Computed values

* CoBO3 (R-3c, rhombohedral), Cl_O defect: r2SCAN with HSE06 band edges unpaired electrons (charge +1) 0.00, unpaired electrons (charge 0) 1
* C8H8ClN3O5Ru (P-1, triclinic): r2SCAN+rVV10 volume 10.9 Å³ per atom
* Ni3RhSe6 (R3, rhombohedral): DFT (r2SCAN) energy of formation -0.35 eV per atom
* Ac2AuIrO8 (P-1, triclinic): DFT (r2SCAN) calculated band gap 0.11 eV
* Sn2Si5C (I-4, tetragonal), biaxial ε_∥ = +2.4%, (001) plane: DFT-PBEsol energy relative to the unstrained cell 9.342 meV/atom, mean in-plane stress, positive in tension 3.016 GPa
* Y2ZnAl (P4/mmm, tetragonal): DFT (r2SCAN) shear modulus 43.7 GPa, Young's modulus 108 GPa, Poisson ratio 0.23, density 4.87 g/cm³, hydrostatic bulk modulus 66.4 GPa, universal anisotropy index 1.2
* CsSc3O5 (C2/m, monoclinic): r2SCAN+rVV10 shear modulus 32 GPa, Young's modulus 84 GPa
* ordered Cd0.75Zn0.25S (P-43m, cubic), V_S defect: hybrid DFT (HSE06) transition level above valence band (+2/0) 1.34 eV, transition level below conduction band (+2/0) 0.99 eV
* CdMgS2 (Pmn21), +1.2% uniaxial strain along [001]: DFT (r2SCAN) volume 24.0 Å³ per atom
* Ag4CdSi2S7 (Cc, monoclinic), Cd_Ag defect, 4a position (0.07, 0.29, 0.36), optimal growth conditions for forming this defect: r2SCAN with HSE06 band edges formation energy with Fermi level at valence band top (charge +1) -0.61 eV, formation energy with Fermi level at valence band top (charge 0) 1.73 eV, formation energy with Fermi level at valence band top (charge -1) 4.38 eV
* ZnGaSb2 (I-42d, tetragonal): r2SCAN+rVV10 nearest neighbours (Zn–Sb) 2.61 Å, nearest neighbours (Ga–Sb) 2.64 Å
* La3CuGeSe7 (P63, hexagonal), V_Se defect, Wyckoff site 6c, atomic coordinates 0.1, 0.58, 0.26: r2SCAN+rVV10 with HSE06 band edges (remark: further charges may be stable) zero phonon line (electron capture at charge +2) 1.50 eV, classical barrier to nonradiative capture (electron capture at charge +2) 0.08 eV